Simulation summary

HSE run on La4PTe3 (Cmmm, #65) finished: min. optical phonon freq. at Γ (imag. as negative) = 59.73 cm^-1
GGA-PBEsol run on Ca4N2HCl (R-3m) finished: min. optical phonon freq. at Γ (imag. as negative) = 67.87 cm^-1, ⟨ε_∞⟩ = 5.064, long-wavelength refractive index n_∞ averaged over polarisation directions = 2.250, signed birefringence (n_ε − n_ω) = -0.061
r²SCAN run on FeSrN (P4/nmm, #129) finished: min. optical phonon freq. at Γ (imag. as negative) = 79.03 cm^-1
GGA-PBEsol run on Ga2Ni2YMg (P-3m1, #164) finished: min. optical phonon freq. at Γ (imag. as negative) = 91.24 cm^-1, basal-plane ρ_e-ph at room temperature = 20.25 micro-ohm cm, phonon-limited resistivity along the c axis at room temperature = 49.99 micro-ohm cm, electron-phonon coupling strength λ = 0.732, electron MFP at room temperature = 4.651 nm